Calculated properties

- calcium oxide (CaO2) (space group Immm), -2.25% biaxial strain in the (100) plane: PET-OMat-S (machine-learned potential) mean lattice thermal conductivity at 300 K 13.80 W/(m K), mean lattice thermal conductivity at 300 K with a single isotope of each element 13.95 W/(m K)
- zircon-type ScVO4 (space group I41/amd): PET-MAD-S 1.6 (machine-learned potential) mean lattice thermal conductivity at 300 K 4.176 W/(m K), lattice thermal conductivity across the c axis at 300 K 4.044 W/(m K), lattice thermal conductivity along the c axis at 300 K 4.441 W/(m K), mean lattice thermal conductivity at 300 K with a single isotope of each element 4.181 W/(m K)